Calculated properties

We ran DFT-HSE06 on Si_Ga in α-silver gallium oxide (remark: further charges may be stable) and found that its transition level above valence band (+1/0) is 1.98 eV and its transition level below conduction band (+1/0) is 0.04 eV.